DFT results

We ran r2SCAN on the (10-10) Na2BaMg(PO4)2 surface (space group P-3) (terminated by a half-occupied layer of BaMg, with O beneath) and found that its vertical relaxation of surface magnesium (negative towards the centre of the slab) is -0.70 angstrom and its vertical relaxation of surface barium (negative towards the centre of the slab) is -0.31 angstrom.